At the r2SCAN with HSE06 band edges level, Dy on Cd's site in K3Cd2SbO6 [C2/m] (in the growth that favours it most) shows a formation energy with Fermi level at valence band top (charge +1) of -2.12 eV and a formation energy with Fermi level at valence band top (charge 0) of 1.16 eV.
At the r2SCAN with HSE06 band edges level, a vacancy on the Ge sublattice (VGe) in tetragonal Ag2BeGeS4 [I-4, tetragonal] (growth conditions giving the lowest defect formation energy) (remark: further charges may be stable) shows a formation energy with Fermi level at valence band top (charge -4) of 10.37 eV.
At the r2SCAN with HSE06 band edges level, a Ge self-interstitial (Ge_i) in CaGeO3 wollastonite (growth conditions giving the lowest defect formation energy) (remark: further charges may be stable) shows a formation energy with Fermi level at valence band top (charge +4) of -7.45 eV, a formation energy with Fermi level at valence band top (charge +3) of -5.80 eV, a formation energy with Fermi level at valence band top (charge +2) of -4.57 eV and a formation energy with Fermi level at valence band top (charge 0) of 3.11 eV.
According to r2SCAN with HSE06 band edges, O on F's site in BaGeF6 [R-3m] (in the growth that favours it most) has a formation energy with Fermi level at valence band top (charge +2) of -0.25 eV, a formation energy with Fermi level at valence band top (charge +1) of 0.44 eV, a formation energy with Fermi level at valence band top (charge 0) of 1.83 eV and a formation energy with Fermi level at valence band top (charge -1) of 6.13 eV.
According to r2SCAN with HSE06 band edges, an Al atom occupying a Si lattice site (AlSi) in monoclinic Be2Si2AsP3 [C2, monoclinic] (growth conditions giving the lowest defect formation energy) has a formation energy with Fermi level at valence band top (charge 0) of 1.18 eV and a formation energy with Fermi level at valence band top (charge -1) of 1.24 eV.
According to r2SCAN+rVV10 with HSE06 band edges, Eu on Ag's site in Ag2InGaTe4 [I-4] (site 2c at 0 0.5 0.25, in the growth that favours it most) (remark: further charges may be stable) has a formation energy with Fermi level at valence band top (charge +2) of 1.11 eV and a formation energy with Fermi level at valence band top (charge +1) of 0.80 eV.
At the r2SCAN with HSE06 band edges level, a Cl atom occupying a S lattice site (ClS) in monoclinic Ga2S3 (Wyckoff 4a (0.2, 0.09, 0.63), at the chemical potential limit that most favors the defect) shows a formation energy with Fermi level at valence band top (charge +1) of -0.89 eV, a formation energy with Fermi level at valence band top (charge -1) of 3.46 eV, a formation energy with Fermi level at valence band top (charge -2) of 6.69 eV and a formation energy with Fermi level at valence band top (charge -3) of 9.96 eV.
According to r2SCAN with HSE06 band edges, a Ca antisite on the Sr site (CaSr) in monoclinic double perovskite Sr2CaMoO6 (growth conditions giving the lowest defect formation energy) (remark: further charges may be stable) has a formation energy with Fermi level at valence band top (charge 0) of 0.33 eV.
At the r2SCAN with HSE06 band edges level, Si on B's site in BiBO3 [P21/c] (in the growth that favours it most) shows a formation energy with Fermi level at valence band top (charge +1) of -0.71 eV, a formation energy with Fermi level at valence band top (charge 0) of 2.55 eV and a formation energy with Fermi level at valence band top (charge -1) of 6.04 eV.
According to r2SCAN with HSE06 band edges, Cr on Ga's site in GaAlN2 [P3m1] (in the growth that favours it most) has a formation energy with Fermi level at valence band top (charge +3) of -1.42 eV, a formation energy with Fermi level at valence band top (charge +2) of -1.42 eV, a formation energy with Fermi level at valence band top (charge +1) of -0.99 eV, a formation energy with Fermi level at valence band top (charge 0) of 1.70 eV, a formation energy with Fermi level at valence band top (charge -1) of 5.43 eV and a formation energy with Fermi level at valence band top (charge -2) of 10.08 eV.
At the r2SCAN with HSE06 band edges level, Ge vacancy in Ag2HgGeS4 [I-42m] (in the growth that favours it most) (remark: further charges may be stable) shows a formation energy with Fermi level at valence band top (charge -3) of 6.15 eV and a formation energy with Fermi level at valence band top (charge -4) of 7.80 eV.
At the r2SCAN+rVV10 with HSE06 band edges level, a vacancy on the Mg sublattice (VMg) in trigonal MgCdSe2 [P3m1, trigonal] (growth conditions giving the lowest defect formation energy) shows a formation energy with Fermi level at valence band top (charge +3) of 1.86 eV, a formation energy with Fermi level at valence band top (charge +2) of 1.46 eV, a formation energy with Fermi level at valence band top (charge +1) of 2.55 eV, a formation energy with Fermi level at valence band top (charge 0) of 2.83 eV, a formation energy with Fermi level at valence band top (charge -1) of 2.92 eV and a formation energy with Fermi level at valence band top (charge -2) of 4.26 eV.